First-principles data

PBE+D3(BJ) predicts that SnMo₃S₈ (space group P-6m2) has a cell volume of 220.1 Å³, a number of formula units Z of 1 and a volume per atom of 18.34 Å³.
PBE+D3 predicts that Cs₂PdSe₈ (space group I4₁/acd) has a cell volume of 2866 Å³ and a number of atoms in the cell of 88.